DFT results

Calculations on V3Zn4 (P6_3/m, #176) with DFT (r2SCAN) yield a magnetic moment per formula unit of 0.00 μB.

Calculations on Ir2Sn3 (P-3m1, #164) with DFT (r2SCAN) yield a magnetic moment per formula unit of 0.00 μB.

With r2SCAN+rVV10, we obtain for Li2IrC (P6/mmm) a magnetic moment per formula unit of 0.00 μB.

With DFT (PBEsol), we obtain for ScHf7TiN11 (Cm, #8) a magnetic moment per formula unit of 0.00 μB.

With r2SCAN+U, we obtain for CaCo4O5 (P2_1, #4) a magnetic moment per formula unit of 0.00 μB.

Calculations on Mn2Au2Te (P4/nmm, #129) with r2SCAN+rVV10 yield a magnetic moment per formula unit of 3.68 μB.

With r2SCAN+D4, we obtain for As3PS6 (P1, #1) a magnetic moment per formula unit of 0.00 μB.

Calculations on MnFeSi2 (Fm-3m, #225) with DFT (r2SCAN) yield a magnetic moment per formula unit of 0.5 μB.

Calculations on KZnAs (P-6m2, #187) with hybrid DFT (HSE06) yield a magnetic moment per formula unit of 0.00 μB.

With DFT (PBEsol), we obtain for Heusler FeCo2Ga a magnetic moment per formula unit of 4.99 μB.

Calculations on YAg3Co4O12 (Im-3, #204) with r2SCAN+U yield a magnetic moment per formula unit of 0.00 μB.

Calculations on cesium chromium tribromide (CsCrBr3) (C2/c, #15) with r2SCAN+U yield a magnetic moment per formula unit of 0.00 μB.

With hybrid DFT (HSE06), we obtain for LiSiBO4 (I-4) a magnetic moment per formula unit of 0.00 μB.

Calculations on Sr2InGaO5 (Ima2, #46) with HSEsol yield a magnetic moment per formula unit of 0.00 μB.

Calculations on skutterudite PrRu4P12 with optB88-vdW (remark: 4f moments left out) yield a magnetic moment per formula unit of 0.00 μB.

Calculations on IrCo2Ni (Pmmm, #47) with DFT (PBEsol) (remark: not the ground state) yield a magnetic moment per formula unit of 4.05 μB.